First-principles data

With r2SCAN, we obtain for Ti3Co4Zn (R-3m) an E_hull of 0.0 meV atom⁻¹, a cohesive energy per atom of 4.67 eV per atom, a density of states at the Fermi level of 0.33 per eV per atom, a bare electronic specific heat coefficient γ of 6.16 mJ/(mol K²) and a mass per unit volume of 7.28 g/cc.
With r2SCAN+rVV10, we obtain for In4As3Se (I-42m) an E_hull of 104 meV atom⁻¹, a cohesive energy per atom of 3.14 eV per atom, a density of states at the Fermi level of 0.27 per eV per atom, a bare electronic specific heat coefficient γ of 5.04 mJ/(mol K²) and a mass per unit volume of 5.37 g/cc.
Calculations on TaNiRh2 (P4/mmm) with r2SCAN yield an E_hull of 0.0 meV atom⁻¹, a cohesive energy per atom of 6.43 eV per atom, a density of states at the Fermi level of 0.38 per eV per atom, a bare electronic specific heat coefficient γ of 3.56 mJ/(mol K²), a mass per unit volume of 13.48 g/cc and a formation energy E_f calculated with spin–orbit coupling (SOC) of -0.557 eV per atom.
Calculations on CaHf2Pt2 (I4/mmm) with r2SCAN yield an E_hull of 50 meV atom⁻¹, a cohesive energy per atom of 6.18 eV per atom, a density of states at the Fermi level of 0.37 per eV per atom, a bare electronic specific heat coefficient γ of 4.40 mJ/(mol K²), a mass per unit volume of 11.56 g/cc and a formation energy E_f calculated with spin–orbit coupling (SOC) of -0.949 eV per atom.
Calculations on BaPdZnIn (R3m) with r2SCAN yield an E_hull of 77 meV atom⁻¹, a cohesive energy per atom of 3.03 eV per atom, a density of states at the Fermi level of 0.37 per eV per atom, a bare electronic specific heat coefficient γ of 3.48 mJ/(mol K²) and a mass per unit volume of 6.55 g/cc.
Calculations on Mg15Mn (P-6m2) with r2SCAN yield an E_hull of 22 meV atom⁻¹, a cohesive energy per atom of 1.78 eV per atom, a density of states at the Fermi level of 0.38 per eV per atom, a bare electronic specific heat coefficient γ of 14.2 mJ/(mol K²) and a mass per unit volume of 1.98 g/cc.
Calculations on MoIr2 (Cmcm) with r2SCAN yield an E_hull of 12 meV atom⁻¹, a cohesive energy per atom of 6.98 eV per atom, a density of states at the Fermi level of 0.65 per eV per atom, a bare electronic specific heat coefficient γ of 4.62 mJ/(mol K²), a mass per unit volume of 18.33 g/cc and a formation energy E_f calculated with spin–orbit coupling (SOC) of -0.348 eV per atom.
With r2SCAN, we obtain for ordered Ba0.5Ca2.5Mg (Immm) an E_hull of 67 meV atom⁻¹, a cohesive energy per atom of 1.97 eV per atom, a density of states at the Fermi level of 0.97 per eV per atom, a bare electronic specific heat coefficient γ of 9.16 mJ/(mol K²) and a mass per unit volume of 1.96 g/cc.
With r2SCAN+U, we obtain for Mn4O7F (P1) an E_hull of 54 meV atom⁻¹, a density of states at the Fermi level of 0.03 per eV per atom, a bare electronic specific heat coefficient γ of 0.8 mJ/(mol K²) and a mass per unit volume of 5.05 g/cc.
Calculations on Ba6MgIn2 (C2/m) with r2SCAN yield an E_hull of 41 meV atom⁻¹, a cohesive energy per atom of 2.37 eV per atom, a density of states at the Fermi level of 0.44 per eV per atom, a bare electronic specific heat coefficient γ of 9.36 mJ/(mol K²) and a mass per unit volume of 4.11 g/cc.
With r2SCAN, we obtain for Ti2Pd6Cu (Fmmm) an E_hull of 80 meV atom⁻¹, a cohesive energy per atom of 4.71 eV per atom, a density of states at the Fermi level of 0.51 per eV per atom, a bare electronic specific heat coefficient γ of 10.80 mJ/(mol K²) and a mass per unit volume of 10 g/cc.
Calculations on TiPd5Sb (P4/mmm) with r2SCAN yield an E_hull of 31 meV atom⁻¹, a cohesive energy per atom of 4.50 eV per atom, a density of states at the Fermi level of 0.35 per eV per atom, a bare electronic specific heat coefficient γ of 5.81 mJ/(mol K²), a mass per unit volume of 9.95 g/cc and a formation energy E_f calculated with spin–orbit coupling (SOC) of -0.532 eV per atom.
Calculations on Hf2Ni (C2/m) with r2SCAN yield an E_hull of 28 meV atom⁻¹, a cohesive energy per atom of 6.10 eV per atom, a density of states at the Fermi level of 0.86 per eV per atom, a bare electronic specific heat coefficient γ of 6.09 mJ/(mol K²), a mass per unit volume of 12.68 g/cc and a formation energy E_f calculated with spin–orbit coupling (SOC) of -0.311 eV per atom.
With r2SCAN, we obtain for Hf6IrTe2 (P-62m) an E_hull of 41 meV atom⁻¹, a cohesive energy per atom of 6.15 eV per atom, a density of states at the Fermi level of 0.51 per eV per atom, a bare electronic specific heat coefficient γ of 10.89 mJ/(mol K²), a mass per unit volume of 13.35 g/cc and a formation energy E_f calculated with spin–orbit coupling (SOC) of -0.617 eV per atom.
Calculations on VMoPt4 (P4/mmm) with r2SCAN yield an E_hull of 26 meV atom⁻¹, a cohesive energy per atom of 5.98 eV per atom, a density of states at the Fermi level of 0.63 per eV per atom, a bare electronic specific heat coefficient γ of 8.88 mJ/(mol K²), a mass per unit volume of 17.2 g/cc and a formation energy E_f calculated with spin–orbit coupling (SOC) of -0.457 eV per atom.
Calculations on V2WMo2 (C2/m) with r2SCAN yield an E_hull of 3 meV atom⁻¹, a cohesive energy per atom of 5.83 eV per atom, a density of states at the Fermi level of 0.53 per eV per atom, a bare electronic specific heat coefficient γ of 6.25 mJ/(mol K²), a mass per unit volume of 10.8 g/cc and a formation energy E_f calculated with spin–orbit coupling (SOC) of -0.114 eV per atom.
With r2SCAN, we obtain for VCr2C2 (Cmcm) an E_hull of 79 meV atom⁻¹, a density of states at the Fermi level of 0.60 per eV per atom, a bare electronic specific heat coefficient γ of 7.05 mJ/(mol K²) and a mass per unit volume of 6.18 g/cc.
With r2SCAN, we obtain for Ca2Pd4CuGa3 (P-4m2) an E_hull of 44 meV atom⁻¹, a cohesive energy per atom of 3.98 eV per atom, a density of states at the Fermi level of 0.36 per eV per atom, a bare electronic specific heat coefficient γ of 8.5 mJ/(mol K²) and a mass per unit volume of 7.08 g/cc.
Calculations on Ca3Ag2Ga (P4/mmm) with r2SCAN yield an E_hull of 40 meV atom⁻¹, a cohesive energy per atom of 2.81 eV per atom, a density of states at the Fermi level of 0.62 per eV per atom, a bare electronic specific heat coefficient γ of 8.76 mJ/(mol K²) and a mass per unit volume of 4.53 g/cc.
With r2SCAN, we obtain for Sm2Rh3Ge (R-3m) an E_hull of 0.0 meV atom⁻¹, a density of states at the Fermi level of 0.52 per eV per atom, a bare electronic specific heat coefficient γ of 7.32 mJ/(mol K²) and a mass per unit volume of 10.44 g/cc.
Calculations on Sr6Cr9O2S22 (R-3) with r2SCAN yield an E_hull of 53 meV atom⁻¹, a cohesive energy per atom of 4.32 eV per atom, a density of states at the Fermi level of 0.54 per eV per atom, a bare electronic specific heat coefficient γ of 49.5 mJ/(mol K²) and a mass per unit volume of 3.56 g/cc.
Calculations on Ti2NiB2 (P4/mbm) with r2SCAN yield an E_hull of 58 meV atom⁻¹, a cohesive energy per atom of 6.05 eV per atom, a density of states at the Fermi level of 0.55 per eV per atom, a bare electronic specific heat coefficient γ of 6.55 mJ/(mol K²) and a mass per unit volume of 5.65 g/cc.
Calculations on Cs3ThPu2Se6 (C2/m) with r2SCAN+rVV10 yield an E_hull of 0.0 meV atom⁻¹, a cohesive energy per atom of 4.54 eV per atom, a density of states at the Fermi level of 0.75 per eV per atom, a bare electronic specific heat coefficient γ of 21.2 mJ/(mol K²), a mass per unit volume of 6.45 g/cc and a formation energy E_f calculated with spin–orbit coupling (SOC) of -1.825 eV per atom.
Calculations on TiTa3Co2 (Fmm2) with r2SCAN yield an E_hull of 59 meV atom⁻¹, a cohesive energy per atom of 6.50 eV per atom, a density of states at the Fermi level of 0.82 per eV per atom, a bare electronic specific heat coefficient γ of 11.64 mJ/(mol K²), a mass per unit volume of 13 g/cc and a formation energy E_f calculated with spin–orbit coupling (SOC) of -0.179 eV per atom.
With r2SCAN, we obtain for PaCo2SiC (Cmcm) an E_hull of 31 meV atom⁻¹, a cohesive energy per atom of 6.11 eV per atom, a density of states at the Fermi level of 0.61 per eV per atom, a bare electronic specific heat coefficient γ of 7.15 mJ/(mol K²), a mass per unit volume of 9.86 g/cc and a formation energy E_f calculated with spin–orbit coupling (SOC) of -0.502 eV per atom.
With r2SCAN, we obtain for La2NiRh4As3 (P-4m2) an E_hull of 27 meV atom⁻¹, a cohesive energy per atom of 5.22 eV per atom, a density of states at the Fermi level of 0.63 per eV per atom, a bare electronic specific heat coefficient γ of 14.9 mJ/(mol K²) and a mass per unit volume of 8.93 g/cc.
Calculations on MoMn3Ni12 (P4/mmm) with r2SCAN yield an E_hull of 17 meV atom⁻¹, a cohesive energy per atom of 4.60 eV per atom, a density of states at the Fermi level of 0.53 per eV per atom, a bare electronic specific heat coefficient γ of 19.8 mJ/(mol K²) and a mass per unit volume of 8.86 g/cc.
With r2SCAN, we obtain for Au2Zn5 (C2/c) an E_hull of 26 meV atom⁻¹, a cohesive energy per atom of 2.19 eV per atom, a density of states at the Fermi level of 0.29 per eV per atom, a bare electronic specific heat coefficient γ of 4.83 mJ/(mol K²), a mass per unit volume of 10.55 g/cc and a formation energy E_f calculated with spin–orbit coupling (SOC) of -0.175 eV per atom.
With r2SCAN+U, we obtain for Sr2NiO3F (I4mm) an E_hull of 36 meV atom⁻¹, a density of states at the Fermi level of 0.24 per eV per atom, a bare electronic specific heat coefficient γ of 3.92 mJ/(mol K²) and a mass per unit volume of 5.39 g/cc.
Calculations on Sc2Ni2Ga (C2/c) with r2SCAN yield an E_hull of 8 meV atom⁻¹, a cohesive energy per atom of 4.65 eV per atom, a density of states at the Fermi level of 0.64 per eV per atom, a bare electronic specific heat coefficient γ of 7.55 mJ/(mol K²) and a mass per unit volume of 5.84 g/cc.
Calculations on Sc2VCo3 (R-3m) with r2SCAN yield an E_hull of 43 meV atom⁻¹, a cohesive energy per atom of 4.70 eV per atom, a density of states at the Fermi level of 0.67 per eV per atom, a bare electronic specific heat coefficient γ of 9.48 mJ/(mol K²) and a mass per unit volume of 6.40 g/cc.
Calculations on BaIn2Sb (P4mm) with r2SCAN+rVV10 yield an E_hull of 77 meV atom⁻¹, a cohesive energy per atom of 3.22 eV per atom, a density of states at the Fermi level of 0.22 per eV per atom, a bare electronic specific heat coefficient γ of 2.12 mJ/(mol K²), a mass per unit volume of 6.12 g/cc and a formation energy E_f calculated with spin–orbit coupling (SOC) of -0.641 eV per atom.